DFT results

[r2SCAN] Ta2CSi (space group Pmn21): unit-cell volume (Z = 2) = 112.9 Å³
[SevenNet-0 (machine-learned potential)] V2ZrN3 (space group I4/mmm): unit-cell volume (Z = 2) = 120.7 Å³
[r2SCAN] NbZr2C2 (space group C2/m): volume of the conventional unit cell = 297.0 Å³, number of formula units Z = 4
[PBEsol] B7N5P2 (space group I-4m2): unit cell volume = 205.2 Å³, number of formula units Z = 2
[r2SCAN] Mg2Ir2BeB (space group P3212): volume of the unit cell (18 atoms) = 239.0 Å³
[MACE-MPA-0+D3(BJ) (machine-learned potential)] PbO (space group Pmn21) (remark: doubtful): cell volume V = 72.59 Å³, number of atoms in the cell = 4
[HSE06] rutile-type zirconium(IV) oxide: unit-cell volume (6 atoms) = 76.50 Å³
[r2SCAN] CaNb2O6 (space group Pbcn): cell volume (36 atoms) = 452.9 Å³